DFT results

r²SCAN+rVV10 predicts that MnCr<sub>2</sub>Se<sub>6</sub> (space group C2/m, monoclinic) has an rms vibrational amplitude of Se in the a direction at 298 K of 0.097 Å, a root-mean-square displacement of selenium atoms along b at 298 K of 0.091 Å and a √⟨u_c²⟩ of Se at 298 K of 0.101 Å.
r²SCAN+U gives CaNi<sub>2</sub>O<sub>3</sub>(O<sub>2</sub>) (space group Pmmn, orthorhombic) an rms vibrational amplitude of O in the a direction at 298 K of 0.090 Å, a root-mean-square displacement of oxygen atoms along b at 298 K of 0.084 Å and a √⟨u_c²⟩ of O at 298 K of 0.093 Å.
r2SCAN gives Na<sub>2</sub>MgGeO<sub>4</sub> (space group Pc, monoclinic) an rms vibrational amplitude of Ge in the a direction at 298 K of 0.079 Å, a root-mean-square displacement of germanium atoms along b at 298 K of 0.076 Å, a √⟨u_c²⟩ of Ge at 298 K of 0.077 Å, an rms vibrational amplitude of O in the a direction at 298 K of 0.104 Å, a root-mean-square displacement of oxygen atoms along b at 298 K of 0.102 Å and a √⟨u_c²⟩ of O at 298 K of 0.098 Å.
r²SCAN+rVV10 predicts that Ca<sub>4</sub>P<sub>2</sub>Te (space group I-42d, tetragonal) has a √⟨u_c²⟩ of Ca at 298 K of 0.100 Å, a 298 K rms displacement ⟨u_⊥c²⟩^(1/2) of calcium atoms of 0.107 Å, a √⟨u_c²⟩ of P at 298 K of 0.089 Å, a 298 K rms displacement ⟨u_⊥c²⟩^(1/2) of phosphorus atoms of 0.101 Å, a √⟨u_c²⟩ of Te at 298 K of 0.094 Å and a 298 K rms displacement ⟨u_⊥c²⟩^(1/2) of tellurium atoms of 0.092 Å.
r2SCAN predicts that SrSiN<sub>2</sub> (space group P2<sub>1</sub>/c, monoclinic) has an rms vibrational amplitude of Sr in the a direction at 298 K of 0.092 Å, a root-mean-square displacement of strontium atoms along b at 298 K of 0.086 Å, a √⟨u_c²⟩ of Sr at 298 K of 0.092 Å, an rms vibrational amplitude of Si in the a direction at 298 K of 0.072 Å, a root-mean-square displacement of silicon atoms along b at 298 K of 0.070 Å and a √⟨u_c²⟩ of Si at 298 K of 0.066 Å.
r²SCAN+rVV10 gives ordered Mg<sub>0.5</sub>Zn<sub>0.5</sub>Te (space group Pmn2<sub>1</sub>, orthorhombic) an rms vibrational amplitude of Mg in the a direction at 298 K of 0.146 Å, a root-mean-square displacement of magnesium atoms along b at 298 K of 0.137 Å, a √⟨u_c²⟩ of Mg at 298 K of 0.145 Å, an rms vibrational amplitude of Zn in the a direction at 298 K of 0.135 Å, a root-mean-square displacement of zinc atoms along b at 298 K of 0.141 Å and a √⟨u_c²⟩ of Zn at 298 K of 0.132 Å.
r²SCAN+rVV10 predicts that SrThBr<sub>6</sub> (space group Pmma, orthorhombic) has an rms vibrational amplitude of Sr in the a direction at 298 K of 0.109 Å, a root-mean-square displacement of strontium atoms along b at 298 K of 0.112 Å, a √⟨u_c²⟩ of Sr at 298 K of 0.144 Å, an rms vibrational amplitude of Th in the a direction at 298 K of 0.099 Å, a root-mean-square displacement of thorium atoms along b at 298 K of 0.088 Å and a √⟨u_c²⟩ of Th at 298 K of 0.153 Å.
r²SCAN+rVV10 predicts that Cs5Nb2S4Cl9 (space group Immm) has an rms vibrational amplitude of S in the a direction at 298 K of 0.128 Å, a root-mean-square displacement of sulfur atoms along b at 298 K of 0.164 Å, a √⟨u_c²⟩ of S at 298 K of 0.133 Å, an rms vibrational amplitude of Cl in the a direction at 298 K of 0.158 Å, a root-mean-square displacement of chlorine atoms along b at 298 K of 0.143 Å and a √⟨u_c²⟩ of Cl at 298 K of 0.147 Å.
r²SCAN+rVV10 gives CrHf<sub>3</sub>Se<sub>8</sub> (space group R-3m, rhombohedral) a √⟨u_c²⟩ of Cr at 298 K of 0.121 Å, a 298 K rms displacement ⟨u_⊥c²⟩^(1/2) of chromium atoms of 0.095 Å, a √⟨u_c²⟩ of Hf at 298 K of 0.135 Å, a 298 K rms displacement ⟨u_⊥c²⟩^(1/2) of hafnium atoms of 0.091 Å, a √⟨u_c²⟩ of Se at 298 K of 0.116 Å and a 298 K rms displacement ⟨u_⊥c²⟩^(1/2) of selenium atoms of 0.099 Å.
r²SCAN+U predicts that alpha-VO(TeO<sub>3</sub>) has an rms vibrational amplitude of V in the a direction at 298 K of 0.077 Å, a root-mean-square displacement of vanadium atoms along b at 298 K of 0.072 Å, a √⟨u_c²⟩ of V at 298 K of 0.070 Å, an rms vibrational amplitude of Te in the a direction at 298 K of 0.072 Å, a root-mean-square displacement of tellurium atoms along b at 298 K of 0.078 Å and a √⟨u_c²⟩ of Te at 298 K of 0.068 Å.
r²SCAN+U predicts that MnCr(PO4)2 (space group P21/m) has an rms vibrational amplitude of Mn in the a direction at 298 K of 0.070 Å, a root-mean-square displacement of manganese atoms along b at 298 K of 0.067 Å, a √⟨u_c²⟩ of Mn at 298 K of 0.067 Å, an rms vibrational amplitude of Cr in the a direction at 298 K of 0.067 Å, a root-mean-square displacement of chromium atoms along b at 298 K of 0.064 Å and a √⟨u_c²⟩ of Cr at 298 K of 0.064 Å.
r2SCAN predicts that BaPd<sub>2</sub>As<sub>2</sub> (space group I4/mmm, tetragonal) has a √⟨u_c²⟩ of Ba at 298 K of 0.091 Å, a 298 K rms displacement ⟨u_⊥c²⟩^(1/2) of barium atoms of 0.087 Å, a √⟨u_c²⟩ of Pd at 298 K of 0.095 Å, a 298 K rms displacement ⟨u_⊥c²⟩^(1/2) of palladium atoms of 0.098 Å, a √⟨u_c²⟩ of As at 298 K of 0.085 Å and a 298 K rms displacement ⟨u_⊥c²⟩^(1/2) of arsenic atoms of 0.091 Å.
r²SCAN+rVV10 gives AgInSiSe4 (space group I-4) a √⟨u_c²⟩ of Se at 298 K of 0.138 Å and a 298 K rms displacement ⟨u_⊥c²⟩^(1/2) of selenium atoms of 0.124 Å.
r2SCAN predicts that huntite-type LaSc<sub>3</sub>(BO<sub>3</sub>)<sub>4</sub> has a √⟨u_c²⟩ of O at 298 K of 0.115 Å and a 298 K rms displacement ⟨u_⊥c²⟩^(1/2) of oxygen atoms of 0.097 Å.
r2SCAN predicts that V<sub>2</sub>C (space group P-3m1, trigonal) has a √⟨u_c²⟩ of V at 298 K of 0.052 Å, a 298 K rms displacement ⟨u_⊥c²⟩^(1/2) of vanadium atoms of 0.055 Å, a √⟨u_c²⟩ of C at 298 K of 0.062 Å and a 298 K rms displacement ⟨u_⊥c²⟩^(1/2) of carbon atoms of 0.057 Å.
r2SCAN gives PtGaTaO<sub>6</sub> (space group P4<sub>2</sub>nm, tetragonal) a √⟨u_c²⟩ of Pt at 298 K of 0.044 Å, a 298 K rms displacement ⟨u_⊥c²⟩^(1/2) of platinum atoms of 0.047 Å, a √⟨u_c²⟩ of Ga at 298 K of 0.054 Å, a 298 K rms displacement ⟨u_⊥c²⟩^(1/2) of gallium atoms of 0.066 Å, a √⟨u_c²⟩ of Ta at 298 K of 0.053 Å and a 298 K rms displacement ⟨u_⊥c²⟩^(1/2) of tantalum atoms of 0.057 Å.
r²SCAN+rVV10 predicts that K<sub>4</sub>BaV<sub>2</sub>S<sub>8</sub> (space group Ibam, orthorhombic) has an rms vibrational amplitude of K in the a direction at 298 K of 0.162 Å, a root-mean-square displacement of potassium atoms along b at 298 K of 0.179 Å, a √⟨u_c²⟩ of K at 298 K of 0.157 Å, an rms vibrational amplitude of Ba in the a direction at 298 K of 0.121 Å, a root-mean-square displacement of barium atoms along b at 298 K of 0.118 Å and a √⟨u_c²⟩ of Ba at 298 K of 0.108 Å.
r²SCAN+rVV10 gives K<sub>6</sub>MnSe<sub>4</sub> (space group P6<sub>3</sub>mc, hexagonal) a √⟨u_c²⟩ of K at 298 K of 0.169 Å, a 298 K rms displacement ⟨u_⊥c²⟩^(1/2) of potassium atoms of 0.155 Å, a √⟨u_c²⟩ of Mn at 298 K of 0.132 Å, a 298 K rms displacement ⟨u_⊥c²⟩^(1/2) of manganese atoms of 0.118 Å, a √⟨u_c²⟩ of Se at 298 K of 0.142 Å and a 298 K rms displacement ⟨u_⊥c²⟩^(1/2) of selenium atoms of 0.131 Å.
r2SCAN gives CaZn<sub>2</sub>TeO<sub>6</sub> (space group R3, rhombohedral) a √⟨u_c²⟩ of O at 298 K of 0.102 Å and a 298 K rms displacement ⟨u_⊥c²⟩^(1/2) of oxygen atoms of 0.088 Å.
r2SCAN gives wurtzite BeSe (space group P63mc) a √⟨u_c²⟩ of Be at 298 K of 0.090 Å, a 298 K rms displacement ⟨u_⊥c²⟩^(1/2) of beryllium atoms of 0.090 Å, a √⟨u_c²⟩ of Se at 298 K of 0.072 Å and a 298 K rms displacement ⟨u_⊥c²⟩^(1/2) of selenium atoms of 0.075 Å.
r²SCAN+rVV10 gives BeBr2 (space group Ibam) an rms vibrational amplitude of Be in the a direction at 298 K of 0.177 Å, a root-mean-square displacement of beryllium atoms along b at 298 K of 0.171 Å, a √⟨u_c²⟩ of Be at 298 K of 0.128 Å, an rms vibrational amplitude of Br in the a direction at 298 K of 0.183 Å, a root-mean-square displacement of bromine atoms along b at 298 K of 0.178 Å and a √⟨u_c²⟩ of Br at 298 K of 0.143 Å.
r2SCAN predicts that Cu<sub>3</sub>(PO<sub>4</sub>)<sub>2</sub> (space group P-1, triclinic) has an rms vibrational amplitude of Cu in the a direction at 298 K of 0.094 Å, a root-mean-square displacement of copper atoms along b at 298 K of 0.110 Å, a √⟨u_c²⟩ of Cu at 298 K of 0.078 Å, an rms vibrational amplitude of P in the a direction at 298 K of 0.067 Å, a root-mean-square displacement of phosphorus atoms along b at 298 K of 0.079 Å and a √⟨u_c²⟩ of P at 298 K of 0.065 Å.
r²SCAN+U gives MnCrAsO6 (space group P42nm) a √⟨u_c²⟩ of Mn at 298 K of 0.045 Å, a 298 K rms displacement ⟨u_⊥c²⟩^(1/2) of manganese atoms of 0.050 Å, a √⟨u_c²⟩ of Cr at 298 K of 0.046 Å, a 298 K rms displacement ⟨u_⊥c²⟩^(1/2) of chromium atoms of 0.052 Å, a √⟨u_c²⟩ of As at 298 K of 0.044 Å and a 298 K rms displacement ⟨u_⊥c²⟩^(1/2) of arsenic atoms of 0.050 Å.
r²SCAN+rVV10 gives Ba2ZnAsN (space group P21/m) an rms vibrational amplitude of Ba in the a direction at 298 K of 0.104 Å, a root-mean-square displacement of barium atoms along b at 298 K of 0.100 Å, a √⟨u_c²⟩ of Ba at 298 K of 0.100 Å, an rms vibrational amplitude of Zn in the a direction at 298 K of 0.093 Å, a root-mean-square displacement of zinc atoms along b at 298 K of 0.101 Å and a √⟨u_c²⟩ of Zn at 298 K of 0.108 Å.
r²SCAN+U gives Sr<sub>5</sub>Mn<sub>3</sub>O<sub>12</sub>F (space group P6<sub>3</sub>/m, hexagonal) a √⟨u_c²⟩ of F at 298 K of 0.208 Å and a 298 K rms displacement ⟨u_⊥c²⟩^(1/2) of fluorine atoms of 0.106 Å.
r2SCAN gives GaSi<sub>3</sub>C<sub>3</sub>N (space group Pm, monoclinic) an rms vibrational amplitude of C in the a direction at 298 K of 0.055 Å, a root-mean-square displacement of carbon atoms along b at 298 K of 0.054 Å, a √⟨u_c²⟩ of C at 298 K of 0.055 Å, an rms vibrational amplitude of N in the a direction at 298 K of 0.054 Å, a root-mean-square displacement of nitrogen atoms along b at 298 K of 0.058 Å and a √⟨u_c²⟩ of N at 298 K of 0.054 Å.
r2SCAN predicts that ErBi<sub>2</sub>O<sub>4</sub>Br (space group P4/mmm, tetragonal) has a √⟨u_c²⟩ of Er at 298 K of 0.087 Å, a 298 K rms displacement ⟨u_⊥c²⟩^(1/2) of erbium atoms of 0.070 Å, a √⟨u_c²⟩ of Bi at 298 K of 0.076 Å, a 298 K rms displacement ⟨u_⊥c²⟩^(1/2) of bismuth atoms of 0.073 Å, a √⟨u_c²⟩ of O at 298 K of 0.094 Å and a 298 K rms displacement ⟨u_⊥c²⟩^(1/2) of oxygen atoms of 0.079 Å.
r2SCAN predicts that ordered Sr<sub>0.5</sub>Ca<sub>0.5</sub>WO<sub>4</sub> (space group I-4m2, tetragonal) has a √⟨u_c²⟩ of Sr at 298 K of 0.089 Å, a 298 K rms displacement ⟨u_⊥c²⟩^(1/2) of strontium atoms of 0.103 Å, a √⟨u_c²⟩ of Ca at 298 K of 0.102 Å, a 298 K rms displacement ⟨u_⊥c²⟩^(1/2) of calcium atoms of 0.109 Å, a √⟨u_c²⟩ of W at 298 K of 0.087 Å and a 298 K rms displacement ⟨u_⊥c²⟩^(1/2) of tungsten atoms of 0.097 Å.
r²SCAN+U predicts that Zn<sub>2</sub>CoO<sub>4</sub> (space group P4<sub>1</sub>22, tetragonal) has a √⟨u_c²⟩ of Zn at 298 K of 0.077 Å, a 298 K rms displacement ⟨u_⊥c²⟩^(1/2) of zinc atoms of 0.075 Å, a √⟨u_c²⟩ of Co at 298 K of 0.054 Å, a 298 K rms displacement ⟨u_⊥c²⟩^(1/2) of cobalt atoms of 0.056 Å, a √⟨u_c²⟩ of O at 298 K of 0.073 Å and a 298 K rms displacement ⟨u_⊥c²⟩^(1/2) of oxygen atoms of 0.071 Å.
r²SCAN+U predicts that Sr<sub>2</sub>TaVO<sub>6</sub> (space group I4/m, tetragonal) has a √⟨u_c²⟩ of Sr at 298 K of 0.082 Å, a 298 K rms displacement ⟨u_⊥c²⟩^(1/2) of strontium atoms of 0.084 Å, a √⟨u_c²⟩ of Ta at 298 K of 0.052 Å, a 298 K rms displacement ⟨u_⊥c²⟩^(1/2) of tantalum atoms of 0.052 Å, a √⟨u_c²⟩ of V at 298 K of 0.054 Å and a 298 K rms displacement ⟨u_⊥c²⟩^(1/2) of vanadium atoms of 0.055 Å.
r2SCAN gives Sr<sub>2</sub>Mg(BO<sub>3</sub>)<sub>2</sub> (space group C2/m, monoclinic) an rms vibrational amplitude of B in the a direction at 298 K of 0.069 Å, a root-mean-square displacement of boron atoms along b at 298 K of 0.068 Å, a √⟨u_c²⟩ of B at 298 K of 0.077 Å, an rms vibrational amplitude of O in the a direction at 298 K of 0.078 Å, a root-mean-square displacement of oxygen atoms along b at 298 K of 0.077 Å and a √⟨u_c²⟩ of O at 298 K of 0.103 Å.
r2SCAN gives HfMn<sub>2</sub> (space group P6<sub>3</sub>/mmc, hexagonal) a √⟨u_c²⟩ of Hf at 298 K of 0.062 Å, a 298 K rms displacement ⟨u_⊥c²⟩^(1/2) of hafnium atoms of 0.064 Å, a √⟨u_c²⟩ of Mn at 298 K of 0.073 Å and a 298 K rms displacement ⟨u_⊥c²⟩^(1/2) of manganese atoms of 0.065 Å.